Formula  Space group  Case  Method  Result
NiAu₅P  P4/mmm  -  PBEsol+DMFT  largest long-lived d-shell local moment in the paramagnetic state 0.620 μ_B; largest instantaneous d-electron local moment 0.997 μ_B
ordered TiCrAl₀.₅Ga₅.₅  Fmm2  -  PBEsol+DMFT  largest long-lived d-shell local moment in the paramagnetic state 1.871 μ_B; largest instantaneous d-electron local moment 2.643 μ_B
iron monoaluminide  Pm-3m  Os on the Fe site, 1 of 16 replaced  PBEsol+DMFT  largest long-lived d-shell local moment in the paramagnetic state 0.700 μ_B; largest instantaneous d-electron local moment 1.775 μ_B
FeSc₃O  Pm-3m  (111)-plane biaxial strain: -0.5%  PBEsol+DMFT  largest long-lived d-shell local moment in the paramagnetic state 1.812 μ_B; largest instantaneous d-electron local moment 2.378 μ_B; effective mass enhancement 3.383